DFT results

Crystal, Symmetry, System, Functional, Result
monoclinic Cs2KInBr4, P2/m, at 4.5 GPa, HISS, calculated bandgap energy 3.70 eV
cubic NbCu2Al, Fm-3m, -, r2SCAN, mean atomic volume 13.9 Å³/atom